{"compound": "Ca2AuGa3", "space_group": "Cm", "method": "DFT-r2SCAN", "elastic tensor component C11 [GPa]": 107, "elastic tensor component C12 [GPa]": 44.1, "elastic tensor component C13 [GPa]": 30.5, "elastic tensor component C22 [GPa]": 123, "elastic tensor component C23 [GPa]": 47.3, "elastic tensor component C33 [GPa]": 104}
{"compound": "Ba2AuZnN", "space_group": "P21/m", "method": "r²SCAN+rVV10", "elastic tensor component C46 [GPa]": 3.5}
{"compound": "AuBa7Pd4", "space_group": "Cm", "method": "DFT-r2SCAN", "elastic tensor component C46 [GPa]": 0.4}
{"compound": "C2EuN2S2", "space_group": "C2/c", "method": "DFT-r2SCAN", "elastic tensor component C11 [GPa]": 45.5, "elastic tensor component C12 [GPa]": 26.4, "elastic tensor component C13 [GPa]": 15.3, "elastic tensor component C22 [GPa]": 54.8, "elastic tensor component C23 [GPa]": 21.6, "elastic tensor component C33 [GPa]": 54.2}
{"compound": "AgMg3(CO3)4", "space_group": "C2", "method": "r²SCAN and HSE06", "elastic tensor component C44 [GPa]": 37.7, "elastic tensor component C55 [GPa]": 64.6, "elastic tensor component C66 [GPa]": 75.0, "elastic tensor component C15 [GPa]": -21.4, "elastic tensor component C25 [GPa]": -12.7, "elastic tensor component C35 [GPa]": -40.5}
{"compound": "Al5Rh4Zn", "space_group": "P4/mmm", "method": "DFT-r2SCAN", "elastic tensor component C11 [GPa]": 277, "elastic tensor component C12 [GPa]": 136, "elastic tensor component C13 [GPa]": 135, "elastic tensor component C33 [GPa]": 235, "elastic tensor component C44 [GPa]": 109, "elastic tensor component C66 [GPa]": 95.9}
{"compound": "Ba2RhOF6", "space_group": "Cc", "method": "DFT-r2SCAN", "elastic tensor component C11 [GPa]": 102, "elastic tensor component C12 [GPa]": 44.9, "elastic tensor component C13 [GPa]": 45.7, "elastic tensor component C22 [GPa]": 97.3, "elastic tensor component C23 [GPa]": 51.4, "elastic tensor component C33 [GPa]": 124}
{"compound": "V7Rh", "space_group": "I4/mmm", "method": "DFT-r2SCAN", "elastic tensor component C11 [GPa]": 295, "elastic tensor component C12 [GPa]": 196, "elastic tensor component C13 [GPa]": 151, "elastic tensor component C33 [GPa]": 342, "elastic tensor component C44 [GPa]": 52.1, "elastic tensor component C66 [GPa]": 113}
{"compound": "Mo2Nb6Ta", "space_group": "C2/m", "method": "DFT-r2SCAN", "elastic tensor component C44 [GPa]": 27.9, "elastic tensor component C55 [GPa]": 48.4, "elastic tensor component C66 [GPa]": 26.3, "elastic tensor component C15 [GPa]": 22.5, "elastic tensor component C25 [GPa]": 11.0, "elastic tensor component C35 [GPa]": -22.5}
{"compound": "F3ORbV", "space_group": "Pbam", "method": "r²SCAN+U", "elastic tensor component C11 [GPa]": 45.3, "elastic tensor component C12 [GPa]": 20.0, "elastic tensor component C13 [GPa]": 19.5, "elastic tensor component C22 [GPa]": 52.6, "elastic tensor component C23 [GPa]": 21.9, "elastic tensor component C33 [GPa]": 141}
{"compound": "Y3ReB7", "space_group": "Cmcm", "method": "DFT-r2SCAN", "elastic tensor component C11 [GPa]": 345, "elastic tensor component C12 [GPa]": 84.0, "elastic tensor component C13 [GPa]": 89.7, "elastic tensor component C22 [GPa]": 324, "elastic tensor component C23 [GPa]": 88.8, "elastic tensor component C33 [GPa]": 384}
{"compound": "Sc2MgCSb", "space_group": "P4/mmm", "method": "DFT-r2SCAN", "elastic tensor component C11 [GPa]": 212, "elastic tensor component C12 [GPa]": 44.2, "elastic tensor component C13 [GPa]": 47.8, "elastic tensor component C33 [GPa]": 182, "elastic tensor component C44 [GPa]": 76.7, "elastic tensor component C66 [GPa]": 72.8}
{"compound": "Ga2Te6Zn3", "space_group": "C2", "method": "r²SCAN+rVV10", "elastic tensor component C46 [GPa]": 2.1}
{"compound": "CrIr3", "space_group": "Pmmn", "method": "DFT-r2SCAN", "elastic tensor component C11 [GPa]": 550, "elastic tensor component C12 [GPa]": 164, "elastic tensor component C13 [GPa]": 168, "elastic tensor component C22 [GPa]": 568, "elastic tensor component C23 [GPa]": 166, "elastic tensor component C33 [GPa]": 564}
{"compound": "As2GeSc6Se3", "space_group": "C2/m", "method": "DFT-r2SCAN", "elastic tensor component C46 [GPa]": -7.5}
{"compound": "C12H14BiBr5N2", "space_group": "P21/c", "method": "r²SCAN+rVV10", "elastic tensor component C11 [GPa]": 36.5, "elastic tensor component C12 [GPa]": 14.4, "elastic tensor component C13 [GPa]": 12.2, "elastic tensor component C22 [GPa]": 33.0, "elastic tensor component C23 [GPa]": 12.9, "elastic tensor component C33 [GPa]": 14.2}